| compound | space group | method | reflectance (450 nm) [%] | reflectance (550 nm) [%] | reflectance (633 nm) [%] | reflectance (650 nm) [%] |
|---|---|---|---|---|---|---|
| ScTi3Ir4 | P4/mmm | r2SCAN | 53 | 54 | 54 | 54 |
| MgMo4Ir5 | P4/mmm | r2SCAN | 62 | 63 | 63 | 63 |
| Sr$_2$PdAuAl$_4$ | No. 38 | r2SCAN | 46 | 43 | 51 | 53 |
| HfNbSe$_4$ | No. 12 | r2SCAN+rVV10 | 28 | 32 | 39 | 41 |
| Ti2RhAl | I4/mmm | r2SCAN | 51 | 50 | 52 | 53 |
| Ba$_2$Pt$_2$Zn | No. 71 | r2SCAN | 42 | 43 | 42 | 42 |
| TiV5Ir2 | P-4m2 | r2SCAN | 62 | 64 | 68 | 68 |
| LaNi2GaGe | P4/nmm | r2SCAN | 41 | 50 | 56 | 57 |
| Sc$_2$HfCo$_2$ | No. 15 | r2SCAN | 52 | 58 | 57 | 57 |
| Ba$_2$Mg$_5$In$_5$ | No. 47 | r2SCAN | 64 | 65 | 66 | 66 |
| HfAgIn | No. 63 | r2SCAN | 56 | 54 | 53 | 53 |
| Zr$_2$Rh$_2$In | No. 127 | r2SCAN | 50 | 53 | 51 | 50 |
| La2Pt15Au2 | R-3m | r2SCAN | 58 | 59 | 62 | 63 |
| Cu$_4$GaTe$_5$ | No. 160 | r2SCAN+rVV10 | 19 | 15 | 23 | 26 |
| NaLuPd6O8 | Pm-3 | r2SCAN | 34 | 30 | 46 | 46 |
| SrZn$_2$GaAl | No. 107 | r2SCAN | 50 | 55 | 45 | 44 |
| Ba3Pd3Au2 | Cmcm | r2SCAN | 39 | 40 | 41 | 42 |
| YbNi2Ge2 | I4/mmm | r2SCAN | 38 | 40 | 49 | 52 |
| Sc3RhIn3Si2 | P-62m | r2SCAN | 54 | 47 | 48 | 48 |
| Sc$_5$S$_2$ | No. 15 | r2SCAN | 39 | 45 | 46 | 46 |
| V$_9$Ir | No. 12 | r2SCAN | 53 | 57 | 60 | 60 |
| Ni$_4$Cu$_2$Zn$_3$ | No. 12 | r2SCAN | 51 | 54 | 60 | 61 |
| Sr$_2$Pt$_6$GaGe | No. 12 | r2SCAN | 52 | 49 | 51 | 51 |
| Sr$_2$NiAgAs$_2$ | No. 187 | r2SCAN | 36 | 32 | 31 | 30 |
| CaY2GaO | P4/mmm | r2SCAN | 49 | 55 | 55 | 55 |
| CaY$_2$AgAu$_2$Al$_3$ | No. 38 | r2SCAN | 50 | 56 | 55 | 58 |
| Ti$_3$Ru$_4$Ga | No. 166 | r2SCAN | 60 | 59 | 58 | 57 |
| Ca$_3$MgNi$_2$ | No. 12 | r2SCAN+rVV10 | 48 | 52 | 56 | 57 |
| YFeRuB$_2$ | No. 119 | r2SCAN | 46 | 47 | 45 | 45 |
| ordered Mg$_{0.5}$Zn$_{0.5}$Pt$_3$ | No. 123 | r2SCAN | 65 | 67 | 62 | 63 |
| Au$_5$Sn$_4$Sb | No. 166 | r2SCAN | 83 | 82 | 82 | 82 |
| Sc$_6$Pt$_2$In | No. 71 | r2SCAN | 45 | 51 | 55 | 56 |